We ran DFT-r2SCAN on half-Heusler zirconium nickel tin (ZrNiSn) and found that its isochoric heat capacity (50 K) is 16.5 J/(mol K), its isochoric heat capacity (100 K) is 45.3 J/(mol K), its isochoric heat capacity (200 K) is 65.1 J/(mol K), its isochoric heat capacity (298 K) is 70.2 J/(mol K), its isochoric heat capacity (600 K) is 73.8 J/(mol K) and its isochoric heat capacity (1000 K) is 74.4 J/(mol K).
We ran PBEsol+DMFT on NiV3N in Pm-3m and found that its electronic heat capacity coefficient γ is 17.010 mJ/(mol K²).
When TaSr3O6 in P21/c is calculated with DFT-r2SCAN, the energy above hull is 83 meV/atom, the cohesive energy is 6.03 eV/atom, the states at Fermi level is 0.35 per eV per atom, the unenhanced Sommerfeld coefficient is 8.3 mJ/(mol K²), the density is 5.88 g/cm³ and the formation energy with spin-orbit coupling is -2.988 eV/atom.
When thallium gallium diselenide (TlGaSe2) in I4/mcm is calculated with r2SCAN+rVV10, the isochoric heat capacity (50 K) is 49.2 J/(mol K), the isochoric heat capacity (100 K) is 75.6 J/(mol K), the isochoric heat capacity (200 K) is 91.6 J/(mol K), the isochoric heat capacity (298 K) is 96.0 J/(mol K), the isochoric heat capacity (600 K) is 98.8 J/(mol K) and the isochoric heat capacity (1000 K) is 99.6 J/(mol K).